Simulation summary

Within r²SCAN, CuAl2O4 in Fd-3m is found to have a magnetic moment of 0.00 μB per formula unit.

Within r²SCAN, K3GeClF6 in P63mc is found to have a total spin moment of 0.00 μB per formula unit.